Simulation summary

We ran DFT (r2SCAN) on monoclinic FeMn$_{4}$C$_{2}$ (space group #5) and found that its logarithmic derivative of the magnetic moment with respect to volume is 1.28 and its incompressibility K is 130 GPa.

When In2CrF5 (space group P-1) is calculated with r²SCAN+U, the logarithmic derivative of the magnetic moment with respect to volume is -0.01.